Compound & Symmetry & observed & Method & Result \\
\hline
CrO4Sb & No. 14 & - & r2SCAN+U & calculated direct gap Eg^dir 2.73 eV; bandgap calculated with spin–orbit coupling (SOC) 2.41 eV \\
RbLiZnSe2 & I-4m2 & - & r2SCAN meta-GGA & calculated direct gap Eg^dir 2.46 eV \\
CuLi2S2Se2V & No. 3 & - & HSE06 hybrid DFT & calculated direct gap Eg^dir 2.43 eV \\
Sr4Ta2O9 (strontium tantalum oxide) & No. 14 & Sr4Ta2O9 (cubic): band gap 4.81 eV (powder) & HSE06 hybrid DFT & calculated direct gap Eg^dir 5.30 eV; bandgap calculated with spin–orbit coupling (SOC) 5.26 eV; calculated minimum direct band gap with spin-orbit coupling 5.26 eV \\